1. Mg2Pd5GeSi2 (P4/mbm): r2SCAN unscreened Drude ħω_p 3.91 eV, smallest eigenvalue of the unscreened plasma frequency tensor 3.69 eV, lowest plasmon frequency 12.62 eV, −ε1/ε2 at 633 nm 0.65, fraction of incident sunlight absorbed by an opaque specimen 35 %, VLT (10 nm film) 35 %
2. Hf4AuZn3 (Pmm2): r2SCAN unscreened Drude ħω_p 3.87 eV, smallest eigenvalue of the unscreened plasma frequency tensor 2.15 eV, lowest plasmon frequency 15.02 eV, −ε1/ε2 at 633 nm 0.21, fraction of incident sunlight absorbed by an opaque specimen 44 %, VLT (10 nm film) 36 %
3. MgCdS2 (P3m1): r²SCAN shifted to the HSE06 gap refractive index at 589 nm (E ⊥ c) 2.38, refractive index for 589 nm light polarised parallel to the c-axis 2.53
4. Rb2CaThS4 (P2/m): r²SCAN+rVV10 computed minimum direct energy gap 2.74 eV, computed band gap with SOC 2.65 eV
5. P-3m1 MgO2H2(0001) covered by P41212 MgAs4(100): r²SCAN+rVV10 with HSE06 band edges valence-band edge of MgAs4 above that of MgO2H2 3.78 eV, conduction-band edge of MgAs4 above that of MgO2H2 -1.36 eV
6. ZnGa2TeS3 (P1): r2SCAN effective electron mass at 7° to the [11−1] direction 0.21 m_0, effective electron mass at 4° to the [1−10] direction 0.24 m_0, effective electron mass at 6° to the [111] direction 0.29 m_0
7. Sc3MgC (Pm-3m): r2SCAN reflectance (λ = 450 nm) 50 %, reflectance (λ = 550 nm) 53 %, reflectance (λ = 633 nm) 49 %, reflectance (λ = 650 nm) 49 %
8. BeB2C2 (Pm): r²SCANh magnetic moment per atom 0.00 μB per atom
9. Rb2K3TlBr6 (C2/m): r²SCAN+rVV10 density-of-states mass of conduction electrons 1.1 m_0, effective DOS Nc (T = 300 K) 3e+19 per cm³, gap to the next-higher conduction band 0.34 eV, hole mass 3.4 m_0, mdh* 3.7 m_0, valence band effective density of states Nv at 300 K 1.8e+20 per cm³
10. In2AlPAs2 (Cm): M06-SX effective mass of electrons 0.09 m_0
11. SnBi (C2/m): r²SCAN+rVV10 interband ε2 at 3 eV 5.2, interband ε2 at 5 eV 4.0
12. Fr2SiF6 (Fm-3m): r2SCAN zz component of the Fr electric-field-gradient tensor in its principal axis system 0.00 ×10²¹ V/m², zz component of the Si electric-field-gradient tensor in its principal axis system 0.00 ×10²¹ V/m², zz component of the F electric-field-gradient tensor in its principal axis system 11.2 ×10²¹ V/m², F quadrupolar asymmetry parameter ηQ 0.00